AMSET without the carriers' screening of phonons (r2SCAN's bands fitted to HSE06's, with spin-orbit coupling) predicts that Bi₃Au₃La₃As (#161) (temperature: 900, bands: hse06, carriers: holes, doping: 19) has a p-type carrier mobility at 900 K computed with AMSET of 20 cm²/(V s), an AMSET hole mobility along the second-best axis at 900 K of 20 cm²/(V s), a POP share of the total hole scattering rate at 900 K (pure crystal) of 95 %, an intrinsic hole–polar-phonon scattering rate at 900 K of 60.7 per ps, a hole drift mobility μ computed using AMSET at a carrier density of 10¹⁹ cm⁻³ and 900 K of 18 cm²/(V s) and an electrical conductivity σ computed with AMSET for 10¹⁹ cm⁻³ hole doping at 900 K of 86 S/cm.